Simulation summary

With DFT-r2SCAN, we obtain for orthorhombic GaCa (space group #63) a mean Bader basin volume (Ca) of 16.0 Å³ and a mean Bader basin volume (Ga) of 35.5 Å³.